Computed values

With r2SCAN meta-GGA, we obtain for orthorhombic CuCdAlS3 (copper cadmium aluminum sulfide) (C2221, no. 20) a net magnetization of 0.0 μB per atom.

Calculations on orthorhombic Ti-Ta-Ni compound TiTaNi (Fmmm, no. 69) with r2SCAN meta-GGA yield an average volume of titanium atoms by Bader partitioning of 11.0 Å³, an average volume of tantalum atoms by Bader partitioning of 18.6 Å³ and an average volume of nickel atoms by Bader partitioning of 15.4 Å³.

With r2SCAN+rVV10, we obtain for orthorhombic FrAuNpTe3 (francium gold neptunium telluride) (Cmcm, no. 63) an energy separation to the next valence band of the same spin of 0.03 eV.

Calculations on a neutral Ti monovacancy (V_Ti) in hexagonal ordered Hf0.5Ti0.5N (P63/mmc, no. 194) (32-atom cell, from the pure elements) with DFT (PBEsol) yield a formation energy of 4.1 eV.

Calculations on tetragonal Ti3Se2 (titanium selenide) (I4/mmm, no. 139) with HSE06 hybrid DFT yield an electronic DOS in a window of about ±0.2 eV centered on the Fermi energy of 0.291 states/eV per atom.

With r2SCAN meta-GGA, we obtain for Ti8Ta2Rh (C2/m) an average partial charge on titanium by Bader partitioning of 0.70 e, an average partial charge on tantalum by Bader partitioning of -1.44 e and an average partial charge on rhodium by Bader partitioning of -2.66 e.

With r2SCAN+rVV10, we obtain for C8H11Cl3CuN4O3 (P-1) a site-projected magnetic moment of Cu of 0.60 μ_B.

Calculations on hexagonal La-Fe-Al compound La6FeAl2 (P-62m, no. 189) with r2SCAN meta-GGA yield a La 5d partial density of states at the Fermi level per eV per La atom of 0.62, a La 4f partial density of states at the Fermi level per eV per La atom of 0.073, a Fe 3d partial density of states at the Fermi level per eV per Fe atom of 0.42 and an Al 3p partial density of states at the Fermi level per eV per Al atom of 0.41.